First-principles data

r2SCAN meta-GGA run on HfZrMoN3 (P63mc), neutral Mo-on-Zr antisite defect (Mo_Zr), 48-atom simulation cell finished: mean outward shift of the defect site's first shell of neighbours = -0.052 Å, largest shift of a host atom = 0.062 Å
r2SCAN meta-GGA run on Cs2AgF5 (P4/mmm), neutral Ag monovacancy (V_Ag), 32-atom simulation cell finished: mean outward shift of the defect site's first shell of neighbours = 0.390 Å, largest shift of a host atom = 0.441 Å
r2SCAN meta-GGA run on GaAlS2Se (Cm), neutral Al monovacancy (V_Al), 30-atom simulation cell finished: mean outward shift of the defect site's first shell of neighbours = -0.252 Å, largest shift of a host atom = 1.164 Å
r2SCAN meta-GGA run on Lu5Ge3C (P63/mcm), neutral Ge-on-C antisite, 36-atom cell finished: mean outward shift of the defect site's first shell of neighbours = 0.324 Å, largest shift of a host atom = 0.394 Å